We ran B3LYP on ferruccite (sodium borofluoride) in Cmcm and found that its unit-cell volume is 297.6 Å³ and its number of atoms in the cell is 24.
We ran PET-MAD-S 1.6 (machine-learned potential) on TiNbCN in C2/m and found that its unit-cell volume (Z = 4) is 168.3 Å³.
When Sc9Al3O2 in P-3m1 is calculated with DFT (PBEsol), the cell volume V is 248.8 Å³, the number of atoms in the cell is 14 and the volume per atom is 17.77 Å³.
When Mo2S3Se in Cm is calculated with vdW-DF-cx, the unit cell volume is 218.7 Å³ and the number of atoms in the cell is 12.
When Rb2SeSO5 in P1 is calculated with r2SCAN+rVV10, the unit-cell volume (Z = 1) is 180.6 Å³.
We ran optB88-vdW on CsRbY2Cd2N4 in P222 and found that its cell volume V is 251.2 Å³ and its number of formula units Z is 1.
When molybdenum tetraphosphide in C2/c is calculated with DFT (PBEsol), the unit cell volume is 318.4 Å³ and the number of atoms in the cell is 20.
When triclinic bismuth orthotantalate is calculated with hybrid DFT (HSE06), the volume of the unit cell is 328.1 Å³ and the number of formula units Z is 4.
When ordered AlP0.5Sb0.5 in P3m1 is calculated with CHGNet 0.3.0 (machine-learned potential), the unit-cell volume (4 atoms) is 97.87 Å³.
When Li4GeSiTe6 in Cm is calculated with PET-OMat-S (machine-learned potential), the unit cell volume (24 atoms) is 740.0 Å³.
When CaSmHf3N5 in R3m is calculated with DFT (r2SCAN), the cell volume V (hexagonal axes) is 386.4 Å³ and the number of atoms in the cell is 30.
When wurtzite InP in P63mc is calculated with DFT (PBE), the volume of the conventional unit cell (4 atoms) is 105.9 Å³.
We ran r2SCAN+SOC on Ta2Mo2C3 in C2/m and found that its unit cell volume is 166.7 Å³ and its number of formula units Z is 2.
When NiSc2Se5 in P-3 is calculated with r2SCAN+rVV10, the unit-cell volume (Z = 8) is 1425 Å³.
When W4Sb3As3Se8 in P3 is calculated with HSE06+D3, the unit cell volume (Z = 1) is 416.5 Å³ and the volume per atom is 23.14 Å³.
We ran DFT (PBEsol) on ScPb2TaO6 in Pmm2 and found that its volume of the unit cell (Z = 1) is 135.4 Å³ and its volume per atom is 13.54 Å³.
We ran MACE-MPA-0 (machine-learned potential) on In3Cu5O4 in C2/m and found that its conventional cell volume is 401.7 Å³, its number of atoms in the cell is 24 and its volume per atom is 16.74 Å³.
When CaYMnC2 in Pnma is calculated with DFT (r2SCAN), the volume of the conventional unit cell (20 atoms) is 320.0 Å³.
When Ga3AlIn2Sb6 in Cm is calculated with MACE-MPA-0 (machine-learned potential), the conventional cell volume (24 atoms) is 615.7 Å³.
We ran DFT (r2SCAN) on CoRhIr2 in P4/mmm and found that its unit cell volume is 53.12 Å³ and its number of atoms in the cell is 4.
We ran DFT (r2SCAN) on Ti5Mn7Sn4 in P-43m and found that its conventional cell volume (Z = 1) is 264.6 Å³ and its volume per atom is 16.54 Å³.
When In3Ga2N4As in R3m is calculated with HSE12s, the volume of the unit cell (hexagonal axes) is 472.8 Å³ and the number of atoms in the cell is 30.
We ran DFT (LDA) on Sc2PI2 in P-3m1 and found that its unit cell volume is 124.4 Å³ and its number of atoms in the cell is 5.
We ran HISS on In3AlNSb3 in Amm2 and found that its cell volume (Z = 2) is 438.2 Å³.